DFT results

Task: estimate the r²SCAN result for ScIr2Ga (P4/mmm).
Answer: cell volume (Z = 1) 60.52 Å³

Q: What does r²SCAN give for Ac1 Na1 O4 Tc1 (Aem2)?
A: The cell volume (Z = 4) is 389.5 Å³ and the volume per atom is 13.91 Å³.

Task: estimate the GGA-PBE result for zinc metasilicate (R32).
Answer: cell volume (hexagonal axes, 30 atoms) 275.9 Å³

Q: What does r²SCAN give for Eu2PH2 (P-3m1)?
A: The cell volume is 97.40 Å³, the number of formula units Z is 1 and the volume per atom is 19.48 Å³.

Task: estimate the r²SCAN result for Cr2Ti3Hf2N7 (R3m).
Answer: cell volume (hexagonal axes, Z = 3) 417.4 Å³

Q: What does r²SCAN give for Mn2 Si1 W1 (P4/mmm)?
A: The cell volume is 47.76 Å³ and the number of atoms in the cell is 4.

Q: What does r²SCAN give for Cr2 Lu1 Na1 O8 (I-4m2)?
A: The cell volume is 305.8 Å³ and the number of formula units Z is 2.

Q: What does MACE-MPA-0+D3(BJ) (machine-learned potential) give for Mg2Zn3S2O3 (P1)?
A: The cell volume (10 atoms) is 147.7 Å³.

Q: What does PET-MAD-S 1.6+D3(BJ) (machine-learned potential) give for Sr4As2ClBr (Imma)?
A: The cell volume (32 atoms) is 989.7 Å³.

Task: estimate the r²SCAN result for Cu1 K1 S2 Zn1 (I-4m2).
Answer: cell volume (10 atoms) 199.6 Å³

Q: What does r²SCAN give for lithium rhenate(VII) (I-43m)?
A: The cell volume is 1460 Å³ and the number of formula units Z is 8.

Task: estimate the GFN1-xTB (tight binding) result for GeC7 (P-43m).
Answer: cell volume (8 atoms) 57.07 Å³

Q: What does r2SCAN+rVV10 give for Hg3 Se2 Sn2 Te3 (R3m)?
A: The cell volume (hexagonal axes, Z = 3) is 816.7 Å³ and the volume per atom is 27.22 Å³.

Task: estimate the PBE+D3(BJ) result for B1 N2 Sc1 (R3).
Answer: cell volume (hexagonal axes) 419.6 Å³ and number of atoms in the cell 36

Q: What does r²SCAN give for Ho14Ni3Ga3 (P42/nmc)?
A: The cell volume is 1979 Å³ and the number of atoms in the cell is 80.

Task: estimate the GGA-PBE result for samarium orthochromite (Imma).
Answer: cell volume (20 atoms) 228.6 Å³ and volume per atom 11.43 Å³